Simulation summary

Task: estimate the r²SCAN result for Ni3LuB2 (Cmmm, #65).
Answer: cell volume (48 atoms) 508.8 Å³

Task: estimate the r²SCAN result for GaFrS2 (C2/c, #15).
Answer: unit-cell volume (Z = 4) 520.7 Å³ and volume per atom 32.55 Å³

Q: What does GGA-PBEsol give for TiZrGe2 (Pmmn, #59)?
A: The unit cell volume (8 atoms) is 137.5 Å³ and the volume per atom is 17.19 Å³.

Q: What does HSE give for MoCo (Pm-3m, #221) (remark: not the ground state)?
A: The unit cell volume (Z = 1) is 26.99 Å³.

Q: What does SevenNet-l3i5+D3(BJ) (machine-learned potential) give for PtHgF6 (R-3)?
A: The volume of the unit cell (hexagonal axes, Z = 3) is 346.4 Å³ and the volume per atom is 14.43 Å³.

Task: estimate the HSE result for Mo5V (Cmmm, #65).
Answer: cell volume (Z = 2) 180.0 Å³

Q: What does r²SCAN give for Ti3HfC3N (P2_1/m, #11)?
A: The unit cell volume (Z = 2) is 169.3 Å³.

Q: What does r²SCAN+rVV10 give for ZrZnTe3 (C2/m, #12)?
A: The cell volume is 611.8 Å³ and the number of formula units Z is 4.

Q: What does LDA give for Li3AuS2 (R32)?
A: The conventional cell volume (hexagonal axes) is 378.8 Å³ and the number of atoms in the cell is 18.

Q: What does TPSS give for Hf3Zr3CN5 (Cm)?
A: The cell volume V (24 atoms) is 288.5 Å³.

Q: What does PET-OMATPES (a learned potential that was trained on r²SCAN), at its own relaxed structure and not DFT's give for B2 ScAl (Pm-3m)?
A: The volume of the conventional unit cell (Z = 1) is 38.28 Å³.

Task: estimate the GGA-PBEsol result for Ga2ReMnNd2 (P-4m2, #115).
Answer: unit cell volume 123.9 Å³ and number of formula units Z 1

Task: estimate the PET-MAD-S 1.6 (machine-learned potential) result for Ti2Ge (I4/mcm, #140).
Answer: cell volume V 194.5 Å³ and number of formula units Z 4

Task: estimate the r²SCAN result for FeCr3 (Cmmm, #65).
Answer: volume of the conventional unit cell 103.4 Å³ and number of formula units Z 2

Q: What does r²SCAN give for ZnSrNa2Sb2 (Pmc2_1, #26)?
A: The conventional cell volume (Z = 2) is 335.6 Å³.

Task: estimate the LDA result for Hf2ZrTiS4Se4 (P1).
Answer: unit cell volume 256.3 Å³, number of formula units Z 1 and volume per atom 21.36 Å³